Simulation summary

BLYP predicts that SnSiO4 in P2 has a cell volume V (18 atoms) of 322.6 Å³.

r2SCAN gives SrCa3Zn8 in R3m a cell volume V (hexagonal axes) of 729.7 Å³, a number of formula units Z of 3 and a volume per atom of 20.27 Å³.

LDA gives Ag2BiAsO6 in R3 a cell volume V (hexagonal axes) of 381.2 Å³ and a number of atoms in the cell of 30.

r2SCAN gives LiCrGe2O6 pyroxene a cell volume V (Z = 4) of 434.8 Å³.

r2SCAN gives vanadium palladium copper sulfide (V2PdCuS4) in P-3m1 a cell volume V of 127.4 Å³ and a number of atoms in the cell of 8.

rev-vdW-DF2 gives GeOTe in P21/m a cell volume V (6 atoms) of 131.7 Å³.

r2SCAN+rVV10 predicts that SrPr4Pt5 in Cmcm has a cell volume V (Z = 4) of 980.8 Å³ and a volume per atom of 24.52 Å³.

HSE06 gives BeMg2TeSeS in Cm a cell volume V of 573.1 Å³ and a number of formula units Z of 4.

PET-OMat-S (machine-learned potential) predicts that zirconium niobium titanium germanide (ZrNbTi2Ge2) in I4mm has a cell volume V (12 atoms) of 208.1 Å³.

r2SCAN gives A15 V3Pb in Pm-3n a cell volume V of 124.7 Å³ and a number of formula units Z of 2.

r2SCAN+rVV10 predicts that B2SO6 in P21/c has a cell volume V (Z = 4) of 388.4 Å³.

r2SCAN predicts that calcium gold aluminum silicide (Ca2Au3Al4Si2) in Cmmm has a cell volume V (Z = 2) of 429.7 Å³ and a volume per atom of 19.53 Å³.

r2SCAN predicts that barium yttrium oxide (Ba3Y4O9) in R32 has a cell volume V (hexagonal axes) of 819.4 Å³ and a number of atoms in the cell of 48.

r2SCAN predicts that P2O5 in C2/c has a cell volume V of 264.9 Å³ and a number of formula units Z of 4.

LDA gives gold gallium sulfide (AuGaS2) in I-42d a cell volume V of 328.7 Å³, a number of formula units Z of 4 and a volume per atom of 20.54 Å³.

r2SCAN+rVV10 predicts that Ge3Ir2Te3 in R-3 has a cell volume V (hexagonal axes, 48 atoms) of 1086 Å³.